| Formula | Symmetry | observed | Method | Remark | Formation energy from the elements [eV per atom] |
|---|---|---|---|---|---|
| Y2MgZrO | P4/mmm | - | DFT-r2SCAN | - | -1.20 |
| Ba3HfTiSnO9 | P3m1 | - | SevenNet-l3i5 (machine-learned potential) | - | -2.89 |
| Sr2GeSiN4 | I-4 | - | LDA+SOC | doubtful: it includes the strain energy of another functional's geometry | -1.17 |
| Lu2MnO3(CN2) | P-6m2 | - | r2SCAN+rVV10 | - | -2.24 |
| Ag2Zn4Al3 | C2/m | - | DFT-r2SCAN | - | 0.03 |
| Cd2HgZnSe4 | Pm | - | DFT (LDA) | doubtful: it includes the strain energy of another functional's geometry | -0.44 |
| Sc4CuAu2Zn | R-3m | - | DFT-r2SCAN | - | -0.60 |
| Ba4Si3O10 | Cmce | - | r2SCANh | - | -3.06 |
| In3Al2N2As3 | Imm2 | - | PET-MAD-S 1.6+D3(BJ) (machine-learned potential) | - | -0.31 |
| Zr2MoPd | P4/mmm | - | DFT-r2SCAN | - | -0.41 |
| RuCu4 | I4/mmm | - | SG4 | - | 0.15 |
| Ti2AlN | P4/nmm | - | DFT-r2SCAN | - | -1.14 |
| calcium peroxide | I4/mmm | formation enthalpy -661 kJ/mol (298 K) | DFT-r2SCAN | - | -2.08 |
| Hf2TiNi3PdAs4 | Pm | - | DFT-r2SCAN | - | -0.78 |
| Cu2Cd2O5 | I41/amd | - | DFT-r2SCAN | - | -0.83 |
| Rb5Li3O4 | P-43m | - | WC | doubtful: it includes the strain energy of another functional's geometry | -0.91 |